| crystal | symmetry | method | vibrational entropy at 50 K [J/(mol K)] | vibrational entropy at 100 K [J/(mol K)] | vibrational entropy at 200 K [J/(mol K)] | vibrational entropy at 298 K [J/(mol K)] | vibrational entropy at 600 K [J/(mol K)] | vibrational entropy at 1000 K [J/(mol K)] |
|---|---|---|---|---|---|---|---|---|
| FeRhF6 | R-3 | r2SCAN+U | 8.8 | 40.0 | 110.4 | 169.6 | 293.6 | 392.0 |
| InO2W | C2/m, #12 | r2SCAN+U | 16.0 | 40.4 | 80.4 | 111.6 | 174.8 | 224.4 |
| calcite-type aluminum orthoborate (AlBO3) | R-3c, #167 | r2SCAN | 0.5 | 4.0 | 22.5 | 45.5 | 106.0 | 162.0 |
| Ba2NbO6Rh | P6_3/mmc, #194 | r2SCAN | 18 | 63 | 152 | 225 | 379 | 501 |
| O12Se2TlV3 | P6_3, #173 | r2SCAN+rVV10 | 50 | 117 | 256 | 373 | 634 | 850 |
| Cu2MnSiTe4 | I-42m | r2SCAN+rVV10 | 52.0 | 127.2 | 238.4 | 312.0 | 447.2 | 548.0 |
| CaO12Pd2Sr7 | R32, #155 | r2SCAN | 31 | 130 | 337 | 506 | 851 | 1124 |
| BaP2SrZn | Cmc2_1, #36 | r2SCAN+rVV10 | 22.5 | 65.5 | 133.0 | 179.0 | 263.5 | 326.5 |
| In2NiY | Cmcm, #63 | r2SCAN | 18.0 | 58.0 | 116.8 | 154.4 | 222.8 | 273.6 |
| CoFe4MgO8 | R3m, #160 | r2SCAN+U | 8 | 42 | 143 | 237 | 447 | 617 |
| GdFe(CN)6·4H2O | Cmcm, #63 | r2SCAN+rVV10 | 42 | 130 | 299 | 439 | 749 | 1011 |
| Mn5B3 | I4/mcm | r2SCAN | 2.4 | 21.6 | 80.0 | 134.4 | 253.6 | 351.2 |